* MnAlF5 [C2/c]: r2SCAN+U and HSE06 wavenumber of the most intense infrared band 653 1/cm, absolute infrared intensity of the most intense band 598 km/mol, total infrared intensity 2275 km/mol, highest polar LO phonon frequency 792 1/cm